Simulation summary

At the r2SCAN with HSE06 band edges level, the Rh3Se8/Ga2AsP(001) interface (remark: this method failed its lab check) shows an electron Schottky barrier of 1.23 eV and a hole Schottky barrier of 0.58 eV.
At the r2SCAN + SOC level, electron transport in orthorhombic BaTi2O5 (barium dititanate) in Pnma, orthorhombic shows a maximum PF/τ at 300 K of 7.2 ×10¹⁰ W/(m K² s) and a maximum PF/τ at 900 K of 22 ×10¹⁰ W/(m K² s).